First-principles data

Q: What does HSE06 give for orthorhombic AgPdRhZr (No. 47)?
A: The min. optical phonon freq. at Γ (imag. as negative) is 117.0 cm-1.

Q: What does PBEsol give for tetragonal Cd₃Be₂SSe₄ (No. 119)?
A: The electron effective mass m* is 0.12 m₀.

Q: What does r2SCAN give for monoclinic In₂PdLa₂ (No. 12)?
A: The unscreened Drude plasma energy is 2.77 eV, the minimum Drude plasma frequency over polarization directions is 1.66 eV, the position of the lowest plasmon resonance is 11.34 eV, the LSPR quality factor −ε′/ε″ (λ = 633 nm) is 0.14, the solar absorptance αs (opaque) is 45 % and the visible transmittance T_vis at a film thickness of 10 nm is 31 %.

Task: estimate the r2SCAN result for trigonal Ga₃ZnSc₂ (No. 156) (remark: metallic, and in good metals electrons carry most of the heat).
Answer: bulk-to-shear modulus ratio 1.31, compressional wave velocity 5.62 km s⁻¹, transverse speed of sound 3.45 km s⁻¹, mean sound velocity vm 3.81 km s⁻¹, Debye temperature θD 438 K and κ_min 1.0 W/(m K)

Task: estimate the vdW-DF-C09 result for orthorhombic ordered TiTa₀.₅Nb₁.₅ (No. 65).
Answer: E_f 0.0 eV/atom

Task: estimate the r2SCAN result for tetragonal IrLaScSr₂ (No. 123).
Answer: ρλ figure of merit for c-axis transport 32.10 10⁻¹⁶ Ω m²

Task: estimate the r2SCAN result for monoclinic YbSiF₇ (No. 4).
Answer: average Bader volume of Yb 11.6 Å³, average Bader volume of Si 2.3 Å³ and average Bader volume of F 13.2 Å³

Q: What does PBEsol+DMFT give for NbW2Al (P4/mmm) (P4/mmm order with 67% unlike pairs)?
A: The largest persistent d-electron local moment in the paramagnet is 0.000 μ_B, the maximum short-time (τ = 0) d-shell moment is 1.665 μ_B and the mass enhancement m*/m is 1.010.

Q: What does r²SCAN+rVV10 with HSE06 band edges give for Al₂O₃(100) [C2/m] on CuBr(100) [F4̄3m]?
A: The barrier height for holes going from the film to the substrate is -2.51 eV and the barrier height for electrons going from the substrate to the film is 1.94 eV.

Task: estimate the r²SCAN+rVV10 result for a film of Au(110) [Fm3̄m] on In₂Se₃(101̄0) [P6₁].
Answer: shortest distance across the interface 2.52 angstrom and interfacial dipole energy -0.126 eV

Task: estimate the PBE0 result for the complex formed by an oxygen-site vacancy and oxygen-site nitrogen (V_O–N_O) in cubic Y₂O₃.
Answer: binding energy for (N_O-V_O)⁴⁺ formed from N_O²⁺ + V_O²⁺ (positive if bound) -0.51 eV, binding energy for (N_O-V_O)²⁺ formed from N_O⁰ + V_O²⁺ (positive if bound) 0.17 eV, binding energy for (N_O-V_O)⁺ formed from N_O⁻ + V_O²⁺ (positive if bound) 0.93 eV, binding energy for (N_O-V_O)⁰ formed from N_O⁻ + V_O⁺ (positive if bound) 0.45 eV, binding energy for (N_O-V_O)⁻ formed from N_O⁻ + V_O⁰ (positive if bound) 0.09 eV and binding energy for (N_O-V_O)²⁻ formed from N_O⁻ + V_O⁻ (positive if bound) -0.13 eV

Q: What does r2SCAN give for ZnBeS2 (R3m) (at 600 K)?
A: The phonon thermal conductivity (κph) is 11 W/(m K), the lattice contribution to thermal conductivity in the isotopically pure limit is 12 W/(m K), the lattice contribution to the thermal conductivity with 100 nm grains is 6.6 W/(m K), the lattice thermal diffusivity is 4.9 mm²/s, the heat capacity at constant volume (Cv) is 2.32 MJ/(m³ K) and the anharmonic phonon linewidth as a percentage of phonon frequency (weighted by heat capacity) is 2.0.

Q: What does r²SCAN+rVV10 give for Ba4Zr3S10 (I4/mmm)?
A: The percentage lattice strain Δa/a at 1% volume dilatation is 0.32 and the percent expansion of the c axis for 1% volume expansion is 0.36.

Q: What does PET-OMAD-S (machine-learned potential) give for trigonal Al₅InAs₃Sb₃ (No. 156) (-1.5% (112̄0) biaxial strain, out-of-plane dimension fixed)?
A: The min. optical phonon freq. at Γ (imag. as negative) is 30.58 cm-1.

Q: What does r²SCAN+rVV10 give for monoclinic MgLiBr₃ (No. 12)?
A: The energy above the convex hull is 30 meV/atom, the cohesive energy of the solid is 3.27 eV/atom and the mass density is 3.72 g/cm3.

Q: What does HSE06 give for tetragonal BeCu₂GeTe₄ (No. 82)?
A: The E_f is -0.3 eV/atom.